Within r2SCAN+rVV10, tetragonal CoPt(101)/cubic BAs(110) is found to have a minimum interfacial distance of 2.07 Å and an interface dipole (ID) of 0.000380 eV.

tetragonal CdSnAs2(100)/chalcopyrite MgGeAs2(001) was studied in r2SCAN+rVV10, where its minimum distance across the interface equals 2.38 Å.

Im-3m Ta(110) on Pm-3m BaSnO3(110) was studied in r2SCAN+rVV10, where its minimum interfacial distance equals 2.03 Å and its interface dipole (ID) equals 0.601 eV.

cubic YMg(100)/tetragonal Sr3Ti2O7(001) was studied in r2SCAN+rVV10, where its minimum interfacial distance equals 2.14 Å and its interface dipole (ID) equals 1.66 eV.

Within r2SCAN+rVV10, tetragonal FePt(001)/tetragonal CaMoO4(001) is found to have a minimum interfacial distance of 1.98 Å and an interface dipole (ID) of 0.29 eV.

Pbcn Mo2C(010) on P21/m HfSe3(001) was studied in r2SCAN+rVV10, where its minimum interfacial distance equals 2.52 Å.